{"compound": "GaRh3(100) surface", "space_group": "Pmmn, #59", "system": "6.6 Å film", "method": "DFT-HSE06", "density of electronic states g(E) within roughly 0.2 eV on either side of the Fermi level [states/eV per atom]": 0.780}